DFT results

formula, symmetry, method, average net Bader charge per La atom [e], average net Bader charge per Au atom [e], average net Bader charge per O atom [e]
AuLaO3, Pbcm, r2SCAN meta-GGA, 2.20, 1.11, -1.10